First-principles data

We ran HSE06 on La6S5 (space group No. 12) and found that its calculated bandgap energy is 0.00 eV.